DFT results

YZrZnCd in I4/mmm by GGA-PBEsol -> lowest zone-centre optic mode frequency (negative when imaginary) 60.06 cm-1
InPb in P4/mmm, with the lattice vectors of InSn by HISS -> lowest zone-centre optic mode frequency (negative when imaginary) 28.11 cm-1
Ba3Zr2SnO9 in P-3m1 by r²SCAN -> lowest zone-centre optic mode frequency (negative when imaginary) 93.25 cm-1, average lattice thermal conductivity at 300 K 7.101 W m-1 K-1, lattice contribution to the thermal conductivity normal to the c axis at 300 K 7.051 W m-1 K-1, c-axis lattice thermal conductivity at 300 K 7.200 W m-1 K-1, Tr(κ_L)/3 at 300 K with zero isotopic mass variance 7.155 W m-1 K-1
VIr3 in Pm-3m by GGA-PBEsol -> lowest zone-centre optic mode frequency (negative when imaginary) 123.5 cm-1
AgInCl4 in I-4 by r²SCAN -> lowest zone-centre optic mode frequency (negative when imaginary) 29.62 cm-1, direction-averaged optical dielectric constant 2.887, static refractive index n(0) averaged over directions 1.699, Δn (n_e − n_o) 0.053
TaMo7 in P4/mmm by GGA-PBEsol -> lowest zone-centre optic mode frequency (negative when imaginary) 136.4 cm-1
1T-tantalum diselenide, [1-100] axis strained uniaxially by -2% by r2SCAN+D3(BJ) -> lowest zone-centre optic mode frequency (negative when imaginary) 151.7 cm-1
cubic indium nitride, under biaxial strain of -1.6% in the (001) plane by PET-OMat-S+D3(BJ) (machine-learned potential) -> lowest zone-centre optic mode frequency (negative when imaginary) 452.1 cm-1
LaTaSi3 in P63/mmc by GGA-PBEsol -> lowest zone-centre optic mode frequency (negative when imaginary) 92.31 cm-1, phonon-limited basal-plane resistivity at 300 K 53.91 μΩ-cm, c-axis resistivity due to electron-phonon scattering at 300 K 36.32 μΩ-cm, λ_ep 0.545, electron mean free path at 300 K 5.620 nm
CuCdGaTe3 in Cm by GAM -> lowest zone-centre optic mode frequency (negative when imaginary) 41.02 cm-1
Ra2LaSbO6 in R-3, [11-20] axis strained uniaxially by +1.5% by GGA-PBEsol -> lowest zone-centre optic mode frequency (negative when imaginary) 27.94 cm-1, direction-averaged optical dielectric constant 4.477, static refractive index n(0) averaged over directions 2.116
CaAg2SiS4 in I222 by r²SCAN -> lowest zone-centre optic mode frequency (negative when imaginary) 51.76 cm-1, direction-averaged optical dielectric constant 5.949, static refractive index n(0) averaged over directions 2.439
PtRh2Al4 in Cmmm by GGA-PBEsol -> lowest zone-centre optic mode frequency (negative when imaginary) 110.9 cm-1, λ_ep 0.301, electron mean free path at 300 K 15.77 nm
Sr2MnO2Cl2 in I4/mmm, [001] axis strained uniaxially by -1.6% by GGA-PBEsol -> lowest zone-centre optic mode frequency (negative when imaginary) 87.34 cm-1
MgCd2Te3 in Cmc21 by r²SCAN -> lowest zone-centre optic mode frequency (negative when imaginary) 31.22 cm-1, direction-averaged optical dielectric constant 6.350, static refractive index n(0) averaged over directions 2.520
ScNi4Cu in F-43m by MACE-MPA-0 (machine-learned potential) -> lowest zone-centre optic mode frequency (negative when imaginary) 107.2 cm-1
RbLiTeO4 in I-4 by PET-OMat-S+D3(BJ) (machine-learned potential) -> lowest zone-centre optic mode frequency (negative when imaginary) 88.21 cm-1
UAsTe in P4/nmm, +4.5% biaxial strain in the (001) plane by r²SCAN (remark: doubtful) -> lowest zone-centre optic mode frequency (negative when imaginary) 43.32 cm-1
SrCd2O3 in Immm by r2SCAN+D4 -> lowest zone-centre optic mode frequency (negative when imaginary) -126.6 cm-1
W2Cr3Fe in Amm2, on the lattice of W2Cr3Mo by GGA-PBEsol -> lowest zone-centre optic mode frequency (negative when imaginary) 115.0 cm-1
MgZn3Se4 in R3m by GGA-PBEsol -> lowest zone-centre optic mode frequency (negative when imaginary) 37.66 cm-1
CuNCO in Cmcm by rev-vdW-DF2 -> lowest zone-centre optic mode frequency (negative when imaginary) -80.08 cm-1
wurtz-stannite Ag2CdSiS4, under biaxial strain of +1.6% in the (010) plane by r²SCAN -> lowest zone-centre optic mode frequency (negative when imaginary) 33.25 cm-1
Cu2In in C2/c, (010) plane strained biaxially by +2.4%, remaining dimensions unchanged by HSE -> lowest zone-centre optic mode frequency (negative when imaginary) 41.56 cm-1